tetragonal AgTbSe2 (I4_1md); r2SCAN + spin-orbit coupling (remark: The undoped crystal's own electrons and holes change the coefficient by 10 μV/K or more up to 10¹⁸ per cm³ at 900 K, and the second set's often at heavier doping and lower temperature too. Those values hang on the gap, and on giving electrons and holes the same relaxation time. r2SCAN usually makes a gap too narrow. In the DFT code and without spin-orbit coupling, HSE06 gives these bands a gap of 1.43 eV); intrinsic a-axis conductivity normalised by the relaxation time τ at 600 K 0.00049 ×10¹⁸ per Ω m s; intrinsic a-axis conductivity normalised by the relaxation time τ at 900 K 0.021 ×10¹⁸ per Ω m s; intrinsic electrical conductivity in the c direction divided by the relaxation time at 600 K 0.00047 ×10¹⁸ per Ω m s; intrinsic electrical conductivity in the c direction divided by the relaxation time at 900 K 0.015 ×10¹⁸ per Ω m s
monoclinic Nb13CuO33 (C2/m); r2SCAN + spin-orbit coupling (remark: The undoped crystal's own electrons and holes change the coefficient by 10 μV/K or more up to 10¹⁹ per cm³ at 900 K, and the second set's often at heavier doping and lower temperature too. Those values, of which some even have their sign reversed, hang on the gap, and on giving electrons and holes the same relaxation time. r2SCAN usually makes a gap too narrow. HSE06 gives these bands a gap of 1.95 eV; The holes are so heavy that they may hop rather than move in bands, which the calculation assumes); undoped electrical conductivity over relaxation time along the best-conducting direction at 600 K 0.0011 ×10¹⁸ per Ω m s; undoped electrical conductivity over relaxation time along the best-conducting direction at 900 K 0.037 ×10¹⁸ per Ω m s; intrinsic conductivity per relaxation time σ/τ at 600 K along the second most conductive axis 0.00031 ×10¹⁸ per Ω m s; intrinsic conductivity per relaxation time σ/τ at 900 K along the second most conductive axis 0.0077 ×10¹⁸ per Ω m s; smallest principal value of intrinsic σ/τ at 600 K 3.5e-06 ×10¹⁸ per Ω m s; smallest principal value of intrinsic σ/τ at 900 K 0.00040 ×10¹⁸ per Ω m s
InS (P-6m2); r2SCAN + spin-orbit coupling; 900 K conductivity-to-relaxation-time ratio (undoped) 0.0022 ×10¹⁸ per Ω m s
monoclinic Pb6S5 (C2/m); HSE06 + spin-orbit coupling; smallest principal value of intrinsic σ/τ at room temperature 20 ×10¹⁸ per Ω m s; smallest principal value of intrinsic σ/τ at 600 K 26 ×10¹⁸ per Ω m s; smallest principal value of intrinsic σ/τ at 900 K 33 ×10¹⁸ per Ω m s
TlNbOBr4 (C2); r2SCAN + spin-orbit coupling; undoped electrical conductivity over relaxation time along the best-conducting direction at 600 K 9.6e-05 ×10¹⁸ per Ω m s; undoped electrical conductivity over relaxation time along the best-conducting direction at 900 K 0.0089 ×10¹⁸ per Ω m s; intrinsic conductivity per relaxation time σ/τ at 600 K along the second most conductive axis 2.4e-05 ×10¹⁸ per Ω m s; intrinsic conductivity per relaxation time σ/τ at 900 K along the second most conductive axis 0.0022 ×10¹⁸ per Ω m s; smallest principal value of intrinsic σ/τ at 600 K 1.2e-05 ×10¹⁸ per Ω m s; smallest principal value of intrinsic σ/τ at 900 K 0.0011 ×10¹⁸ per Ω m s
hexagonal Ag2Ba2SbP (P-6m2); HSE06 + spin-orbit coupling; 300 K conductivity-to-relaxation-time ratio (undoped) 0.0013 ×10¹⁸ per Ω m s; 600 K conductivity-to-relaxation-time ratio (undoped) 0.14 ×10¹⁸ per Ω m s; 900 K conductivity-to-relaxation-time ratio (undoped) 0.90 ×10¹⁸ per Ω m s
monoclinic MgSb4Se7 (C2/m); r2SCAN + spin-orbit coupling (remark: The undoped crystal's own electrons and holes change the coefficient by 10 μV/K or more up to 10¹⁸ per cm³ at 600 K and up to 10¹⁹ at 900 K, and the second set's often at heavier doping and lower temperature too. Those values, of which some even have their sign reversed, hang on the gap, and on giving electrons and holes the same relaxation time. r2SCAN usually makes a gap too narrow. HSE06 gives these bands a gap of 0.57 eV); undoped electrical conductivity over relaxation time along the best-conducting direction at room temperature 0.00046 ×10¹⁸ per Ω m s; undoped electrical conductivity over relaxation time along the best-conducting direction at 600 K 0.13 ×10¹⁸ per Ω m s; undoped electrical conductivity over relaxation time along the best-conducting direction at 900 K 1.0 ×10¹⁸ per Ω m s; intrinsic conductivity per relaxation time σ/τ at room temperature along the second most conductive axis 0.00027 ×10¹⁸ per Ω m s; intrinsic conductivity per relaxation time σ/τ at 600 K along the second most conductive axis 0.068 ×10¹⁸ per Ω m s; intrinsic conductivity per relaxation time σ/τ at 900 K along the second most conductive axis 0.52 ×10¹⁸ per Ω m s
tetragonal AlHg2AgS4 (I-42m); r2SCAN + spin-orbit coupling (remark: The undoped crystal's own electrons and holes change the coefficient by 10 μV/K or more up to 10¹⁹ per cm³ at 900 K, and the second set's often at heavier doping and lower temperature too. Those values, of which some even have their sign reversed, hang on the gap, and on giving electrons and holes the same relaxation time. r2SCAN usually makes a gap too narrow. HSE06 gives these bands a gap of 1.55 eV); 600 K conductivity-to-relaxation-time ratio (undoped) 0.0031 ×10¹⁸ per Ω m s; 900 K conductivity-to-relaxation-time ratio (undoped) 0.080 ×10¹⁸ per Ω m s
orthorhombic Au2BaSiS4 (I222); r2SCAN + spin-orbit coupling; 600 K conductivity-to-relaxation-time ratio (undoped) 5e-05 ×10¹⁸ per Ω m s; 900 K conductivity-to-relaxation-time ratio (undoped) 0.0035 ×10¹⁸ per Ω m s
monoclinic Ag2CO3; r2SCAN + spin-orbit coupling (remark: The undoped crystal's own electrons and holes change the coefficient by 10 μV/K or more up to 10¹⁸ per cm³ at 600 K and up to 10¹⁹ at 900 K, and the second set's often at heavier doping and lower temperature too. Those values hang on the gap, and on giving electrons and holes the same relaxation time. r2SCAN usually makes a gap too narrow. HSE06 gives these bands a gap of 1.87 eV); 600 K conductivity-to-relaxation-time ratio (undoped) 0.0035 ×10¹⁸ per Ω m s; 900 K conductivity-to-relaxation-time ratio (undoped) 0.085 ×10¹⁸ per Ω m s
MgHgSn2P4 (I-4); r2SCAN + spin-orbit coupling (remark: The undoped crystal's own electrons and holes change the coefficient by 10 μV/K or more up to 10¹⁸ per cm³ at 900 K, and the second set's often at heavier doping and lower temperature too. Those values hang on the gap, and on giving electrons and holes the same relaxation time. r2SCAN usually makes a gap too narrow. HSE06 gives these bands a gap of 1.33 eV); intrinsic a-axis conductivity normalised by the relaxation time τ at 600 K 0.00034 ×10¹⁸ per Ω m s; intrinsic a-axis conductivity normalised by the relaxation time τ at 900 K 0.015 ×10¹⁸ per Ω m s; intrinsic electrical conductivity in the c direction divided by the relaxation time at 600 K 0.00029 ×10¹⁸ per Ω m s; intrinsic electrical conductivity in the c direction divided by the relaxation time at 900 K 0.013 ×10¹⁸ per Ω m s
3R-Ta2CS2 (R-3m); r2SCAN + spin-orbit coupling (remark: The undoped crystal's own electrons and holes change the coefficient by 10 μV/K or more up to 10²¹ per cm³ at 300 K, up to 10²¹ at 600 K and up to 10²¹ at 900 K, and the second set's often at heavier doping and lower temperature too. Those values, of which some even have their sign reversed, hang on the overlap, and on giving electrons and holes the same relaxation time. r2SCAN can close a real gap); 300 K conductivity-to-relaxation-time ratio (undoped) 340 ×10¹⁸ per Ω m s; 600 K conductivity-to-relaxation-time ratio (undoped) 340 ×10¹⁸ per Ω m s; 900 K conductivity-to-relaxation-time ratio (undoped) 330 ×10¹⁸ per Ω m s